Crystal	Space group	Theory	Isochoric heat capacity (50 K) [J/(mol K)]	Isochoric heat capacity (100 K) [J/(mol K)]	Isochoric heat capacity (200 K) [J/(mol K)]	Isochoric heat capacity (298 K) [J/(mol K)]	Isochoric heat capacity (600 K) [J/(mol K)]	Isochoric heat capacity (1000 K) [J/(mol K)]
K2C2O4	Pbam	r²SCAN	41.6	83.2	116.8	135.2	168.0	184.8
NiSeS	P2<sub>1</sub>3	r²SCAN	14.1	40.5	62.1	68.4	73.2	74.1
Ta<sub>2</sub>PdSe<sub>2</sub>S<sub>4</sub>	C2/m	r2SCAN+rVV10	50.4	115.2	180.9	202.5	218.7	222.3
Sr3HoRhO6	R-3c	r²SCAN	41	109	190	228	261	270
Mg(VO)<sub>2</sub>(PO<sub>4</sub>)<sub>2</sub>	P2<sub>1</sub>/c	r2SCAN+U	22	82	183	243	324	354
ZnFe(PO<sub>4</sub>)<sub>2</sub>	P2<sub>1</sub>/m	r2SCAN+U	29	83	158	204	264	284
Cu<sub>2</sub>Al<sub>2</sub>Te<sub>3</sub>S	C2	r2SCAN+rVV10	66.4	121.6	168.8	184.0	195.2	198.4
Sr<sub>3</sub>GaN<sub>3</sub>	P6<sub>3</sub>/m	r²SCAN	35.7	82.6	129.5	149.8	167.3	172.2